First-principles data

Task: estimate the r2SCAN+SOC result for holes in SiS2 [P21/c, no. 14].
Answer: thermopower at 900 K for a doping level of 1e+18 cm⁻³ 811 μV/K, thermopower at 900 K for a doping level of 1e+19 cm⁻³ 613 μV/K, thermopower at 900 K for a doping level of 1e+20 cm⁻³ 414 μV/K and thermopower at 900 K for a doping level of 1e+21 cm⁻³ 216 μV/K

Task: estimate the r2SCAN result for Ni7PtSi8 [P-1, no. 2] (at T = 600 K) (remark: metallic, and in good metals electrons carry most of the heat; the lattice part leaves out scattering by electrons, so may be too high).
Answer: lattice thermal conductivity κ_L in the a direction 2.6 W m-1 K-1, lattice thermal conductivity along [010] 2.6 W m-1 K-1 and κ_ph ∥ c 2.4 W m-1 K-1

Task: estimate the r2SCAN+SOC result for SmH3 [P-3c1] (remark: The undoped crystal's own electrons and holes change the coefficient by 10 μV/K or more up to 10¹⁸ per cm³ at 300 K, up to 10¹⁹ at 600 K and up to 10¹⁹ at 900 K, and the second set's often at heavier doping and lower temperature too. Those values hang on the gap, and on giving electrons and holes the same relaxation time. r2SCAN usually makes a gap too narrow. In the DFT code and without spin-orbit coupling, HSE06 gives these bands a gap of 0.43 eV).
Answer: 300 K thermoelectric power (TEP) without doping 45 μV/K, 600 K thermoelectric power (TEP) without doping 31 μV/K and 900 K thermoelectric power (TEP) without doping 24 μV/K

Q: What does r2SCAN give for TaCu5Au4 [P4/mmm, no. 123]?
A: The mean Ta Bader volume is 15.0 Å3, the mean Cu Bader volume is 11.4 Å3 and the mean Au Bader volume is 18.3 Å3.